First-principles data

Within rev-vdW-DF2, Y<sub>4</sub>CNS<sub>2</sub> in P2/m is found to have a volume of the unit cell (Z = 1) of 144.5 Å³. AlB2-type magnesium diboride in P6/mmm was studied in PET-OMat (a learned potential that was trained on PBE), at its own relaxed structure and not DFT's, where its volume of the unit cell (3 atoms) equals 28.86 Å³.